Calculated properties

Compound  Symmetry  Case  Theory  Remark  Result
PbGe$_{11}$  C222  -  GFN1-xTB (tight binding)  -  Debye temperature Θ$_{D}$ from the average sound velocity 262.4 K
W$_{2}$GeSi$_{3}$  Cm  -  r²SCAN  -  N(E) within ~0.2 eV of E$_{F}$ 0.080 states/eV per atom; isotropically averaged Drude plasma energy 2.682 eV; directionally averaged resistivity–mean free path product 51.36 10⁻¹⁶ Ω m²
Zr$_{8}$CoNi$_{2}$  I4/mmm  -  r²SCAN  -  4d orbital population per Zr atom (occupied states) 3.1; zirconium 4d band centre (filled states only, Fermi level at zero) -1.60 eV; 3d orbital population per Co atom (occupied states) 7.8; cobalt 3d band centre (filled states only, Fermi level at zero) -2.17 eV; 3d orbital population per Ni atom (occupied states) 8.8; nickel 3d band centre (filled states only, Fermi level at zero) -2.16 eV
Hf$_{6}$NiRh$_{5}$  Immm  -  r²SCAN  -  hyperbolic bandwidth 0.00 eV; mean interband ε″ (800–2500 nm) 42
BaPd$_{2}$Al$_{9}$  P6/mmm  nickel on the palladium site, 1 in 4  LDA  doubtful: it includes the strain energy of another functional's geometry  substitution energy E$_{sub}$ -0.05 eV
AgV(SO4)2  R-3  -  r²SCAN+U  -  EFG tensor eigenvalue V$_{zz}$ for S -3.13 ×10²¹ V/m²; quadrupole asymmetry parameter for sulfur 0.00; magnitude of the S quadrupole coupling constant 5.25 MHz; maximum sulfur nuclear quadrupole resonance (NQR) frequency 2.63 MHz
Ca4Pd2Ga3  C2/m  -  r²SCAN  -  unscreened plasma frequency 3.39 eV; square root of the mean-square Fermi velocity 4.90 ×10⁵ m/s; ρλ 23.1 ×10⁻¹⁶ Ω m²; minimum plasma energy ħω_p 2.91 eV; max. plasma freq. 4.07 eV; resistivity × MFP along the best axis 17.4 ×10⁻¹⁶ Ω m²
KNaNdTaO$_{5}$  P4/nmm  -  r²SCAN  -  E$_{f}$ -2.97 eV atom⁻¹